We ran DFT (r2SCAN) on Sr2HfZn (Pmma) and found that its conventional cell volume (80 atoms) is 2958 Å³.
We ran PBE+D3 on Zn6Te2SSe3 (C2) and found that its conventional cell volume is 580.3 Å³ and its number of formula units Z is 2.
When MoCa2SeO8 (I-4) is calculated with DFT (PBEsol), the conventional cell volume is 299.7 Å³ and the number of atoms in the cell is 24.
We ran DFT (r2SCAN) on Ag3GeF7 (R3m) and found that its conventional cell volume (hexagonal axes, 33 atoms) is 430.0 Å³.
We ran DFT (r2SCAN) on Cd3Pb2SeTe4 (I4mm) and found that its conventional cell volume (20 atoms) is 599.8 Å³.
We ran DFT (PBEsol) on MgLaLuO4 (Aem2) and found that its conventional cell volume (28 atoms) is 354.9 Å³.
We ran PET-OMat-S (machine-learned potential) on Nb4C3N (Pm-3m) and found that its conventional cell volume (Z = 1) is 90.73 Å³ and its volume per atom is 11.34 Å³.
When Li2InGaSSe3 (P1) is calculated with PET-OMat-S (machine-learned potential), the conventional cell volume (8 atoms) is 196.6 Å³.
When Cu2Rh (C2/m) is calculated with PET-OMat-S (machine-learned potential), the conventional cell volume is 152.6 Å³ and the number of atoms in the cell is 12.
We ran N12 on GaAl3In2Zn2Sr2 (C2) and found that its conventional cell volume is 433.8 Å³ and its number of formula units Z is 2.
When TiGe2 (I4/mmm) is calculated with PET-OMat-S (machine-learned potential), the conventional cell volume (Z = 2) is 98.66 Å³.
We ran DFT (PBE) on ordered In1.5Ga0.5S3 (R3) and found that its conventional cell volume (hexagonal axes, 30 atoms) is 654.8 Å³ and its volume per atom is 21.83 Å³.
When GaAl4As4Sb (I-4m2) is calculated with DFT (PBEsol), the conventional cell volume is 481.7 Å³, the number of atoms in the cell is 20 and the volume per atom is 24.08 Å³.
We ran DFT-LDA on Si-I and found that its conventional cell volume (8 atoms) is 156.5 Å³.
When Sc3Co2Zn (P4/mmm) is calculated with MACE-MPA-0 (machine-learned potential), the conventional cell volume is 99.20 Å³, the number of formula units Z is 1 and the volume per atom is 16.53 Å³.
We ran r2SCAN+U on FeO (Ama2) and found that its conventional cell volume (Z = 8) is 189.4 Å³.
When ZnCu4Ni (C2) is calculated with DFT (r2SCAN), the conventional cell volume is 276.2 Å³ and the number of formula units Z is 4.
We ran DFT (PBEsol) on PdLaAs (P63/mmc) and found that its conventional cell volume (6 atoms) is 130.4 Å³.
When HfZnO3 (R3c) is calculated with SevenNet-l3i5 (machine-learned potential), the conventional cell volume (hexagonal axes) is 356.6 Å³ and the number of formula units Z is 6.
We ran r2SCAN0 on ilmenite NiTiO3 (R-3) and found that its conventional cell volume (hexagonal axes, 30 atoms) is 297.6 Å³ and its volume per atom is 9.920 Å³.
We ran BEEF-vdW on BiAgP2S6 (P-1) (remark: it relaxed far from the starting structure) and found that its conventional cell volume is 492.8 Å³, its number of formula units Z is 2 and its volume per atom is 24.64 Å³.
When OsSb2Se (P21/c) is calculated with DFT (PBEsol), the conventional cell volume is 748.2 Å³, the number of atoms in the cell is 32 and the volume per atom is 23.38 Å³.
We ran PET-OMAD-S (machine-learned potential) on Pd (Fm-3m) and found that its conventional cell volume is 58.14 Å³ and its number of atoms in the cell is 4.
When MoW2S4Te2 (P3m1) is calculated with rev-vdW-DF2, the conventional cell volume (Z = 1) is 187.3 Å³.
We ran revTPSS on WS3 (P4/ncc) and found that its conventional cell volume is 416.4 Å³ and its number of formula units Z is 4.
We ran DFT (r2SCAN) on RuHfSi (Pnma) and found that its conventional cell volume is 189.0 Å³ and its number of formula units Z is 4.
When Zn2STe (P3m1) is calculated with PBEsol0+SOC, the conventional cell volume is 281.0 Å³ and the number of formula units Z is 3.
When Ga2B4N3P3 (C222) is calculated with DFT (PBEsol), the conventional cell volume (24 atoms) is 248.8 Å³ and the volume per atom is 10.37 Å³.
When Ga2ZnV (I-4m2) is calculated with PET-MAD-S 1.6 (machine-learned potential), the conventional cell volume (8 atoms) is 113.0 Å³ and the volume per atom is 14.12 Å³.
We ran DFT (PBEsol) on PtFe3SiS2 (R-3m) and found that its conventional cell volume (hexagonal axes) is 285.0 Å³ and its number of formula units Z is 3.
When ordered Ta0.5Nb0.5MoAs4 (Cm) is calculated with DFT (PBEsol), the conventional cell volume is 411.7 Å³ and the number of atoms in the cell is 24.
When NbGdBa2O6 (I4/m) is calculated with DFT (r2SCAN), the conventional cell volume (Z = 2) is 307.4 Å³.